Crystal; Space group; Functional; Remark; Result
rhenium(IV) oxide (ReO2); C2/c; DFT-r2SCAN; -; total magnetic moment 0.00 μB/formula unit
Pb2SbVO6; Pmm2; DFT-HSE06; another spin order may be lower; magnetic moment per formula unit 1.28 μB
HfCu; P4/nmm; DFT-r2SCAN; -; total magnetic moment 0.00 μB/formula unit
C10H8N2O6V2Zn; P-1; r2SCAN+rVV10; -; total spin moment per formula unit 0.00 μB
LuIr4B4; I41/acd; DFT-r2SCAN; -; total spin moment per formula unit 0.00 μB
RbPS2F2; C2/c; r2SCAN+rVV10; -; total magnetic moment per formula unit 0.00 Bohr magnetons
ScCrF5; P-1; r2SCAN+U; the magnetic order is undecided; total spin moment per formula unit 4.00 μB
Cs4Mn2PdF12; I41/amd; r2SCAN+U; -; total magnetic moment per formula unit 0.00 Bohr magnetons
ThBeAlC2; P3m1; vdW-DF-cx; -; magnetic moment per formula unit 0.00 μB
V2O3F4; Ima2; r2SCAN+U; -; magnetic moment 0.00 μB/formula unit
LiEu4(CN2)3I3; P63/mmc; DFT-r2SCAN; -; net magnetic moment 28.00 μB/formula unit
Sr2CrMoO6; I4/m; r2SCAN+U+rVV10; -; magnetic moment 0.00 μB per formula unit
Ba5La3Sb6; Pc; r2SCAN+rVV10; -; total spin moment 0.00 μB/formula unit
Li7NbO6; R3; r2SCANh; -; net moment 0.00 μB/formula unit
cubic SrRuO3; Pm-3m; SCAN; not the ground state; net moment per formula unit 2.07 μB
Fe3Co2Pt6Ni; Amm2; DFT-r2SCAN; another spin order may be lower; magnetic moment 16.72 μB/formula unit
BaGe2O4; R-3; DFT-r2SCAN; -; total spin moment 0.00 μB per formula unit
Ni5Ga4Ge; Cmcm; DFT-PBE; -; magnetic moment 0.00 μB/formula unit
CoIn; Pm-3m; DFT-HSE06; another spin order may be lower; magnetic moment 1.74 μB/formula unit
YCdSbTe; P3m1; DFT-PBE; -; magnetic moment 0.00 μB per formula unit
triiron nitride (Fe3N); C2221; DFT-r2SCAN; -; net moment per formula unit 0.00 μB
CoV2O3F6; C2; DFT-r2SCAN; another spin order may be lower; magnetic moment 5.00 μB/formula unit
Zr3InC2Sb; R3m; DFT-r2SCAN; -; magnetic moment per formula unit 0.00 μB
BaV2Si4O12; C2/m; r2SCAN+U; the magnetic order is undecided; net magnetic moment 0.00 μB per formula unit